Simulation summary

melilite-type Y2Be2GeO7, conduction-band electrons / HSE06+SOC / thermopower at 900 K for a doping level of 1e+18 cm⁻³ -552 μV K⁻¹ / thermopower at 900 K for a doping level of 1e+19 cm⁻³ -355 μV K⁻¹ / thermopower at 900 K for a doping level of 1e+20 cm⁻³ -170 μV K⁻¹
DyCuSn (P63mc), holes / hybrid DFT (HSE06) / thermopower at 900 K for a doping level of 1e+18 cm⁻³ -25 μV K⁻¹ / thermopower at 900 K for a doping level of 1e+19 cm⁻³ -25 μV K⁻¹ / thermopower at 900 K for a doping level of 1e+20 cm⁻³ -24 μV K⁻¹ / thermopower at 900 K for a doping level of 1e+21 cm⁻³ 7 μV K⁻¹
nordenskiöldine (CaSn(BO3)2), holes / r²SCAN+SOC / thermopower at 900 K for a doping level of 1e+18 cm⁻³ 870 μV K⁻¹ / thermopower at 900 K for a doping level of 1e+19 cm⁻³ 671 μV K⁻¹ / thermopower at 900 K for a doping level of 1e+20 cm⁻³ 473 μV K⁻¹ / thermopower at 900 K for a doping level of 1e+21 cm⁻³ 275 μV K⁻¹
Sc3GaC (Pm-3m), conduction-band electrons / r²SCAN+SOC (remark: The undoped crystal's own electrons and holes change the coefficient by 10 μV/K or more up to 10²⁰ per cm³ at 300 K, up to 10²⁰ at 600 K and up to 10²¹ at 900 K, and the second set's often at heavier doping and lower temperature too. Those values hang on the overlap, and on giving electrons and holes the same relaxation time. r2SCAN can close a real gap. HSE06 gives these bands no gap) / thermopower at 900 K for a doping level of 1e+18 cm⁻³ -10 μV K⁻¹ / thermopower at 900 K for a doping level of 1e+19 cm⁻³ -12 μV K⁻¹ / thermopower at 900 K for a doping level of 1e+20 cm⁻³ -29 μV K⁻¹ / thermopower at 900 K for a doping level of 1e+21 cm⁻³ -95 μV K⁻¹
Sr2LaSbO6 (P21/c), conduction-band electrons / r²SCAN+SOC / thermopower at 900 K for a doping level of 1e+18 cm⁻³ -677 μV K⁻¹ / thermopower at 900 K for a doping level of 1e+19 cm⁻³ -480 μV K⁻¹ / thermopower at 900 K for a doping level of 1e+20 cm⁻³ -290 μV K⁻¹ / thermopower at 900 K for a doping level of 1e+21 cm⁻³ -130 μV K⁻¹
PbB2O3F2 (P31m), conduction-band electrons / r²SCAN+SOC / thermopower at 900 K for a doping level of 1e+18 cm⁻³ -813 μV K⁻¹ / thermopower at 900 K for a doping level of 1e+19 cm⁻³ -614 μV K⁻¹ / thermopower at 900 K for a doping level of 1e+20 cm⁻³ -416 μV K⁻¹ / thermopower at 900 K for a doping level of 1e+21 cm⁻³ -220 μV K⁻¹
Ag2SiSe3 (P21/c), conduction-band electrons / r²SCAN+SOC / thermopower at 900 K for a doping level of 1e+18 cm⁻³ -423 μV K⁻¹ / thermopower at 900 K for a doping level of 1e+19 cm⁻³ -234 μV K⁻¹ / thermopower at 900 K for a doping level of 1e+20 cm⁻³ -97 μV K⁻¹
PbLa3VO8 (Cmcm), conduction-band electrons / HSE06+SOC / thermopower at 900 K for a doping level of 1e+18 cm⁻³ -800 μV K⁻¹ / thermopower at 900 K for a doping level of 1e+19 cm⁻³ -601 μV K⁻¹ / thermopower at 900 K for a doping level of 1e+20 cm⁻³ -402 μV K⁻¹ / thermopower at 900 K for a doping level of 1e+21 cm⁻³ -200 μV K⁻¹
Mg3ZnTe4 (P-43m), holes / HSE06+SOC / thermopower at 900 K for a doping level of 1e+18 cm⁻³ 676 μV K⁻¹ / thermopower at 900 K for a doping level of 1e+19 cm⁻³ 478 μV K⁻¹ / thermopower at 900 K for a doping level of 1e+20 cm⁻³ 284 μV K⁻¹ / thermopower at 900 K for a doping level of 1e+21 cm⁻³ 120 μV K⁻¹
Ag2GeSeS2 (Cmc21), holes / HSE06+SOC / thermopower at 900 K for a doping level of 1e+18 cm⁻³ 732 μV K⁻¹ / thermopower at 900 K for a doping level of 1e+19 cm⁻³ 534 μV K⁻¹ / thermopower at 900 K for a doping level of 1e+20 cm⁻³ 338 μV K⁻¹ / thermopower at 900 K for a doping level of 1e+21 cm⁻³ 156 μV K⁻¹
RbLiMoO4 (Cc), holes / HSE06+SOC (remark: The holes are so heavy that they may hop rather than move in bands, which the calculation assumes) / thermopower at 900 K for a doping level of 1e+18 cm⁻³ 867 μV K⁻¹ / thermopower at 900 K for a doping level of 1e+19 cm⁻³ 668 μV K⁻¹ / thermopower at 900 K for a doping level of 1e+20 cm⁻³ 470 μV K⁻¹ / thermopower at 900 K for a doping level of 1e+21 cm⁻³ 273 μV K⁻¹
RbSr4(BO3)3 (Ama2), conduction-band electrons / HSE06+SOC / thermopower at 900 K for a doping level of 1e+18 cm⁻³ -541 μV K⁻¹ / thermopower at 900 K for a doping level of 1e+19 cm⁻³ -344 μV K⁻¹ / thermopower at 900 K for a doping level of 1e+20 cm⁻³ -162 μV K⁻¹